Computed values

Calculations on Ca₂LaTaO₆(111) surface (Pc, #7) with DFT-r2SCAN yield a surface energy of 1.21 J m-2.

With DFT-r2SCAN, we obtain for HoPtAl(100) surface (Pnma, #62) (Ho termination above Al) a surface energy of 1.51 J m-2.